Sb2InSn (No. 123), -3% biaxial strain in (001), no Poisson relaxation by PBEsol+D3(BJ)-ATM+SOC (remark: doubtful: the k-mesh, or the interpolation on it, may be too coarse) -> density of states within about 0.2 eV of the Fermi level 0.445 states/eV per atom, mean Fermi velocity 9.499 10⁵ m/s
HP-bismuth oxide by r²SCAN -> electron mass (in the ab plane) 0.33 m_e, electron mass (along c) 0.39 m_e
Nd2Bi (No. 139) by r²SCAN+rVV10 -> reflectance (450 nm) 42 %, reflectance (550 nm) 43 %, reflectance (633 nm) 39 %, reflectance (650 nm) 39 %
KBaSeCl (P4/mmm) by LDA (remark: doubtful) -> hole mass (harmonic mean over directions) 0.429 m_e
Ti3NiPt2 (No. 65) by r²SCAN -> mean Bader basin volume (Ti) 10.0 Å³, mean Bader basin volume (Ni) 14.7 Å³, mean Bader basin volume (Pt) 21.7 Å³
Mg5TiAl2 (C222) by LDA -> density of states within about 0.2 eV of the Fermi level 0.755 states/eV per atom, spin polarisation near the Fermi level 9.87 %, largest spin moment on one atom 0.290 μB
Sr16V12O39 (No. 2) by r²SCAN+U -> net moment 0.0 μB/atom
La2ZnNiO6 (No. 12) by r²SCAN+U -> gap slope with pressure 5.6 meV/GPa, calculated gap slope with log volume -0.98 eV, calculated least direct gap slope with log volume -2.90 eV, hydrostatic bulk modulus 174 GPa
HfNi3Zn2(10-10) slab (No. 164), film thickness 3.6 Å by HSE06 -> density of states within about 0.2 eV of the Fermi level 0.301 states/eV per atom
3R-molybdenum diselenide by r²SCAN+rVV10 -> rms displacement along one axis at 0 K (Mo) 0.032 Å, rms displacement along one axis at 0 K (Se) 0.037 Å
scandium niobate (No. 12) by r²SCAN -> lowest optical phonon at the zone centre (negative if imaginary) 83.50 cm⁻¹
C5H4N2O2 (No. 62) by r²SCAN+rVV10 shifted to the HSE06 gap -> onset of direct absorption at 1 per μm 4.15 eV, calculated onset above band gap 0.21 eV, onset of direct absorption at 10 per μm 4.84 eV, direct absorption at 589 nm 0.00 per μm, efficiency of an ideal solar cell 0.5 μm thick by direct absorption 0.0 %